Computed values

DFT-r2SCAN run on monoclinic PuBeF5 (#15) finished: total magnetic moment = 5.00 μB per formula unit
DFT-r2SCAN run on SmH2 (Fm-3m) (remark: 4f moments left out) finished: total magnetic moment = 0.00 μB per formula unit